{"compound": "hexagonal SmPdZn", "space_group": "P-62m", "method": "r2SCAN meta-GGA", "superconducting gap Δ neglecting 4f magnetic moments [meV]": 0.40, "spread in the superconducting gap Δ (no 4f moments) [%]": 22, "λL (no 4f moments) [nm]": 68, "ξ (no 4f moments) [nm]": 120, "phonon-enhanced Sommerfeld coefficient [mJ/(K² mol of formula units)]": 8.4, "spin-summed density of states at the Fermi energy [per eV per atom]": 0.71}